Calculated properties

| compound | symmetry | system | method | remark | result |
|---|---|---|---|---|---|
| HfAuZnIn | F-43m, #216 | - | PET-OMAD-S (machine-learned potential) | - | min. optical phonon freq. at Γ (imag. as negative) 93.10 1/cm |
| MoC3OS2Cl7 | Pc, #7 | - | DFT-HSE06 | - | computed energy gap 2.42 eV |
| Sr2Al2O5 | C2/m, #12 | - | DFT-HSE06 | - | volume 12.7 Å^3/atom |
| aktashite (Cu6Hg3As4S12) | - | selenium on the arsenic site (Se_As), site 9b at 0.17 0.12 0.99, in the growth that favours it most | r²SCAN with HSE06 band edges | further charges may be stable | energy of defect formation with the Fermi level at the gap centre 1.73 eV |
| La3ZnAlS7 | P6_3, #173 | nitrogen on the sulfur site (N_S), site 2b at 1/3 2/3 0.78 | r²SCAN with HSE06 band edges | - | number of unpaired electrons (q = +3) 0.00; number of unpaired electrons (q = 0) 1; number of unpaired electrons (q = -1) 0.00 |
| Rh2InAl | P4/mmm, #123 | - | r²SCAN+rVV10 | - | computed energy gap 0.00 eV |
| Ni2AuSn | P4/mmm, #123 | - | DFT-PBEsol | - | volume 14.2 Å^3/atom |
| Ba3Mg2Cu2Sb4 | P-3m1, #164 | - | LDA (VWN) | - | computed energy gap 0.15 eV |